Simulation summary

r2SCAN predicts that Fe2Rh4InGa in P4/mmm, #123 has a modulus of elasticity in shear of 86.5 GPa, a modulus of elasticity in tension of 227 GPa, a Poisson ratio (ν) of 0.31, a mass density of 10.4 g/cm³, a bulk modulus of 203 GPa and a universal anisotropy of 0.65. r2SCAN predicts that Ca16PdAl12 in Cm has a saturation magnetisation μ_0M_s of 0.009 T and a spin polarization at E_F of 8 %. GFN1-xTB (tight binding) gives In2AlGa3N6 in P1, #1 an isotropic shear modulus μ (Hill approximation) of 43.11 GPa, an E_VRH of 111.8 GPa, a ν_VRH of 0.296, an empirical-model Hv of 6.510 GPa, a polycrystalline P-wave velocity of 5.239 km s⁻¹ and a transverse sound velocity v_t of the polycrystalline aggregate of 2.818 km s⁻¹. r2SCAN predicts that Ni4Pt7 in P-1 has a magnetic moment of 0.6 Bohr magnetons per atom. r2SCAN predicts that TiVFe2 in Fm-3m has a 400–700 nm absorption cross section per volume of a sphere in water in the small-particle limit of 13 μm²/μm³ and a 700–1350 nm absorption cross section per volume of a sphere in water in the small-particle limit of 5.3 μm²/μm³. r2SCAN+rVV10 shifted to the HSE06 gap gives CsLiPuBr6 in P-31c, #163 a calculated absorption threshold measured from the band-gap energy of 0.08 eV, an E_onset (direct absorption, α = 10/μm) of 2.99 eV, a direct absorption coefficient at 589 nm of 0.00 per μm and a η_max of an ideal 0.5 μm thick solar cell (direct transitions only) of 14.0 %. the Bethe-Salpeter equation (on r2SCAN's bands) predicts that TaSb3O8 in Pc has a lowest singlet exciton binding energy from the Bethe–Salpeter equation of 0.273 eV, an exciton singlet–triplet splitting of 52.2 meV, an oscillator strength f of the lowest-energy bright exciton, maximized over light polarization of 0.4 per nm³, a first bright exciton's total oscillator strength of 0.14 per nm³, a splitting between the lowest singlet and the first non-dark singlet of 0.000 meV and an energy offset ΔE of the lowest optically bright exciton from the lowest singlet state of 0.000 meV. r2SCAN predicts that TbPdCu4 in P-6m2 (spin-orbit: if heavy) has an α²F-weighted log-average phonon energy from r2SCAN, including any correction for SOC of 12.2 meV and a λ_ep⟨(ħω)²⟩ of 70.4 meV². HSE06 + spin-orbit coupling predicts that the In0.375Al0.5Ga0.125As0.1875P0.8125–In0.25Al0.5625Ga0.1875As0.75P0.25 heterointerface (substrate: GaAs(001)) has a VBO (In0.375Al0.5Ga0.125As0.1875P0.8125 relative to In0.25Al0.5625Ga0.1875As0.75P0.25) of -0.302 eV, a calculated energy gap of In0.375Al0.5Ga0.125As0.1875P0.8125 of 2.095 eV and a calculated energy gap of In0.25Al0.5625Ga0.1875As0.75P0.25 of 1.891 eV. r2SCAN predicts that Ca2Pd3P4 in I4/mmm, #139 has a reflectance (λ = 450 nm) of 42 %, a reflectance (λ = 550 nm) of 57 %, a reflectance (λ = 633 nm) of 62 % and a reflectance (λ = 650 nm) of 63 %. r2SCAN+U gives Mn5SnO8 in C2, #5 an average volume per atom of 12 A^3/atom. r2SCAN predicts that ErRhGa in Pnma, #62 has an optical dielectric constant (real part, 633 nm) of -1.7 and an Im(ε) at 633 nm of 16. r2SCAN predicts that YScAuZn in F-43m has a wavelength of the dip in R(λ) of 440 nm and a reflectivity at the bottom of the spectral dip of 33 %. r2SCAN gives Rh2CuAl3 in P4/mmm, #123 (remark: metallic, and in good metals electrons carry most of the heat) an electronic thermal conductivity from the Wiedemann–Franz law at 300 K of 110 W m⁻¹ K⁻¹, a ratio of bulk modulus to shear modulus of 1.84, a longitudinal elastic wave velocity (v_l) of 6.57 km s⁻¹, a transverse sound velocity of 3.69 km s⁻¹, an average speed of sound of 4.10 km s⁻¹, a Debye temperature θ_D of 518 K and a minimum lattice thermal conductivity of 1.4 W m⁻¹ K⁻¹. r2SCAN+rVV10 with HSE06 band edges predicts that the TiN(001)/La2O3(0001) (A-type sesquioxide type) interface has an n-type SBH of 1.53 eV. r2SCAN+rVV10 predicts that CsErCdTe3 in Cmcm, #63 (for T = 300 K) has a phononic part of the thermal conductivity of 1.1 W m⁻¹ K⁻¹, an isotope-pure lattice thermal conductivity (LTC) of 1.1 W m⁻¹ K⁻¹, a lattice thermal conductivity at a grain size of 100 nm of 0.88 W m⁻¹ K⁻¹, a phonon thermal diffusivity D_ph of 0.98 mm²/s, a volumetric heat capacity at constant volume of 1.12 MJ/(m³ K) and a heat-capacity-weighted phonon–phonon linewidth in per cent of frequency of 2.1. r2SCAN+U gives Sr5Cr5O14 in R-3m, #166 a volume scaling exponent of the magnetic moment of 0.18 and a bulk modulus of 128 GPa. rVV10 predicts that a free-standing 2D crystal of CuBi in Pmma, #51 (2 layers thick) has a cleaving energy of 0.5 J/m². r2SCAN+U predicts that Mg8Ni3O12 in P3112 (temperature: 300) has a relative weight of four-phonon processes in the scattering of heat-conducting phonons at 300 K (r2SCAN+U Boltzmann transport) of 6.8 % and a phonon mean free path at 50% cumulative lattice thermal conductivity at 300 K (BTE, r2SCAN+U) of 20.4 nm. HSE06 predicts that the S_{O}–H_{i} center in wurtzite ZnO (remark: the host may rearrange around S_O(+2)) has a pair binding energy for Fermi level at the valence band maximum (> 0 is attractive) of -0.07 eV. r2SCAN+rVV10 predicts that C30H32Cl2Cu2N6O2S2 in C2/m, #12 has an electric field gradient V_zz at Cl of -6.60 ×10²¹ V/m², an asymmetry parameter of the electric field gradient at Cl of 0.34, an unsigned quadrupole coupling constant (QCC) of Cl of 13.0 MHz and a highest-frequency Cl NQR line of 6.65 MHz. r2SCAN gives MgCuAu14 in P4/mmm a modulus of elasticity in shear of 20.3 GPa, a modulus of elasticity in tension of 58.2 GPa, a Poisson ratio (ν) of 0.43, a mass density of 17.2 g/cm³, a bulk modulus of 147 GPa and a universal anisotropy of 1.3. PBEsol gives In5AlN3P3 in P3m1, #156 a bulk modulus B_0 of 92 GPa. r2SCAN predicts that SrCa2Ag2Sn2 in R-3m, #166 has a L* (CIELAB colour) of 78, an a* of -4, a b* (CIELAB color) of 2 and a colour coordinate C* (CIELAB) of 5.